First-principles data

Crystal & Symmetry & Theory & Result \\
\hline
Nb-Co-Ni compound NbCo2Ni & R-3m, rhombohedral & r2SCAN with spin–orbit coupling & spin magnetisation 0.24 T \\
τ-Ni23B6 & - & DFT (r2SCAN) & nearest neighbours (Ni–B) 2.05 Å; nearest neighbours (Ni–Ni) 2.36 Å \\